Crystal, Symmetry, Case, Functional, Remark, Result
brannerite-type ZnV2O6, C2/m, "Zn on V's site, in the growth that favours it most", r²SCAN with HSE06 band edges, -, "E_f(q = 0, E_F = E_VBM) 4.31 eV; E_f(q = -2, E_F = E_VBM) 8.45 eV; E_f(q = -3, E_F = E_VBM) 10.59 eV"
Au1 Ba2 N1, R3̄m, -, PBEsol, -, formation energy -0.56 eV per atom
I6 Na1 Sc1 Tl2, R3, -, r²SCAN+rVV10, -, Tl 6s orbital occupancy per atom 2.0; occupied Tl 6s band centre relative to the VBM -3.95 eV; Tl 6p orbital occupancy per atom 0.9; Sc 3d orbital occupancy per atom 1.6; I 5p orbital occupancy per atom 5.4; occupied I 5p band centre relative to the VBM -1.50 eV
indium(III) sulfide, I4₁/amd, "S_In, site 16h at 0 0.02 0.67", DD-RSH-CAM, further charges may be stable, (+/0) charge transition level above the VBM 1.58 eV; (+/0) charge transition level below the CBM 0.67 eV
bismuth dioxide, C2/c, "V_O, site 8f at 0.09 0.08 0.98", DD-RSH-CAM, further charges may be stable, (2+/0) charge transition level above the VBM 1.81 eV; (2+/0) charge transition level below the CBM 1.10 eV; (0/2-) charge transition level above the VBM 2.50 eV; (0/2-) charge transition level below the CBM 0.42 eV
Ga1 Ni4 Si1, Pmc2₁, -, r2SCAN, "metallic, and in good metals electrons carry most of the heat", bulk-to-shear modulus ratio 2.47; longitudinal elastic wave velocity (v_l) 6.10 km/s; shear wave velocity 3.13 km/s; average sound velocity 3.50 km/s; Debye temp. 469 K; minimum phonon thermal conductivity 1.4 W/(m·K)
Y2RhPt, P4/mmm, -, r2SCAN, -, formation energy -1.08 eV per atom
Au2 Cu1 Mg8, C2/m, -, r2SCAN, -, unscreened Drude plasma energy 6.28 eV; unscreened plasma energy (minimum over polarisation directions) 5.42 eV; energy of the lowest-lying plasmon 10.45 eV; plasmonic quality factor −ε_1/ε_2 at 633 nm 1.4; solar absorptance at zero transmittance 21 %; T_lum (film thickness 10 nm) 24 %
Cs3LaTm2Te6, C2/m, -, HSE06, 4f levels left out, theoretical E_g 2.02 eV
As6 Ca5 Ga2, Pbam, -, r2SCAN, -, bulk-to-shear modulus ratio 1.45; longitudinal elastic wave velocity (v_l) 4.97 km/s; shear wave velocity 2.98 km/s; average sound velocity 3.29 km/s; Debye temp. 341 K; minimum phonon thermal conductivity 0.73 W/(m·K)
Cu2V2O7, Fdd2, -, r2SCAN, -, V_zz at the Cu nucleus -13.4 ×10²¹ V/m²; (V_xx − V_yy)/V_zz at the Cu site 0.39; Cu NQCC (absolute value) 71.4 MHz; highest NQR transition frequency for Cu 36.6 MHz; V_zz at the V nucleus 4.19 ×10²¹ V/m²; (V_xx − V_yy)/V_zz at the V site 0.58
Au2 Se4 Sn1 Sr1, I222, at 8 GPa, mBJ, -, theoretical E_g 0.20 eV